Simulation summary

Crystal, Space group, System, Theory, Result
SrCuP, P-6m2, -, DFT (PBEsol), density of states within about 0.4 eV of the Fermi level 0.267 states/eV per atom; shear modulus (Hill average) 48.94 GPa; Young's modulus (Hill average) 120.5 GPa; elastic constant C11 165.6 GPa; elastic constant C12 48.65 GPa; elastic constant C13 34.52 GPa
L12 TiIr3, Pm-3m, "Pt substituting for Ti, on 1 of 8 sublattice sites", r2SCAN meta-GGA, density of states within about 0.4 eV of the Fermi level 0.709 states/eV per atom
LiYCu2P2, P-3m1, -, mBEEF, density of states within about 0.4 eV of the Fermi level 0.063 states/eV per atom
In3AlGa2N3Sb3, P31m, -, r2SCAN meta-GGA, density of states within about 0.4 eV of the Fermi level 0.170 states/eV per atom
Sc4ZnS2, P21/m, -, DFT (PBEsol), density of states within about 0.4 eV of the Fermi level 0.666 states/eV per atom
Sc2MoAlGa2, C2/m, -, SCAN, density of states within about 0.4 eV of the Fermi level 0.654 states/eV per atom
Hf5ZrV2N8, P4mm, "Bi substituting for Hf (site 3 of 5), with 10% bismuth", r2SCAN meta-GGA, density of states within about 0.4 eV of the Fermi level 0.347 states/eV per atom; spin polarisation near the Fermi level 29.41 %; net spin moment of the cell 7.058 μB; largest spin moment on one atom 1.753 μB
La3Pt4ZnCd3, Cm, -, r2SCAN meta-GGA, density of states within about 0.4 eV of the Fermi level 0.515 states/eV per atom; energy of mixing from La3Pt4Zn4 and La3Pt4Cd4 in the Immm structure 4.155 meV/atom
Mo3Rh5, Amm2, "neutral Rh-site vacancy (site 3 of 3), 32-atom supercell", r2SCAN meta-GGA, density of states within about 0.4 eV of the Fermi level 0.809 states/eV per atom
Zr3NbC4, Cmmm, "neutral H at an interstitial site, 32-atom supercell", DFT-LDA, density of states within about 0.4 eV of the Fermi level 0.263 states/eV per atom
V5Si3, I4/mcm, -, BLYP+SOC, density of states within about 0.4 eV of the Fermi level 0.778 states/eV per atom
TaWMo14, P4/mmm, -, HSE06 hybrid DFT, density of states within about 0.4 eV of the Fermi level 0.413 states/eV per atom
HfPt6Ag, P4/mmm, "neutral Ag-on-Hf antisite defect, 32-atom supercell", rMS-RPBEl, density of states within about 0.4 eV of the Fermi level 0.834 states/eV per atom
TiMoNbC3, C2, -, r2SCAN meta-GGA, density of states within about 0.4 eV of the Fermi level 0.388 states/eV per atom; highest zone-centre vibration of the computed cell 698.8 cm⁻¹
Ba5Ag2Sn, Fmmm, -, DFT (PBEsol), density of states within about 0.4 eV of the Fermi level 0.958 states/eV per atom
MgZrPd2, I4mm, -, DFT (PBEsol), density of states within about 0.4 eV of the Fermi level 0.677 states/eV per atom; energy relative to the P4/mmm order 2.370 meV/atom
hexagonal Pd2Si, -, -, DFT-LDA, density of states within about 0.4 eV of the Fermi level 0.225 states/eV per atom
WV2O5N, Cmm2, near configuration, BLYP, density of states within about 0.4 eV of the Fermi level 0.483 states/eV per atom; spin polarisation near the Fermi level 85.02 %; net spin moment of the cell 5.959 μB; largest spin moment on one atom 1.497 μB
Hf3ScTi4P4, I4mm, -, r2SCAN+SOC, density of states within about 0.4 eV of the Fermi level 0.511 states/eV per atom
ScMnRh2, P4/mmm, -, revTPSS, density of states within about 0.4 eV of the Fermi level 0.506 states/eV per atom; spin polarisation near the Fermi level 42.07 %; largest spin moment on one atom 3.686 μB
FeCo5Ni12, Cmmm, "neutral Co-site vacancy (site 2 of 3), 36-atom supercell", DFT (PBEsol), density of states within about 0.4 eV of the Fermi level 1.174 states/eV per atom; spin polarisation near the Fermi level -58.74 %; net spin moment of the cell 35.59 μB; largest spin moment on one atom 2.671 μB
ZrTi3S7Se, P3m1, -, vdW-DF3-opt1, density of states within about 0.4 eV of the Fermi level 0.279 states/eV per atom
IrRh2Pt12, I4/m, -, rSCAN, density of states within about 0.4 eV of the Fermi level 1.493 states/eV per atom
LaCo2Si2, Fmmm, -, HSE12s+SOC, density of states within about 0.4 eV of the Fermi level 0.264 states/eV per atom